Simulation summary

Within r²SCAN, CaGeF6 [No. 148] is found to have an EST (hole) of 2.02 eV and an energy of the self-trapped hole level above the valence band maximum of 4.77 eV.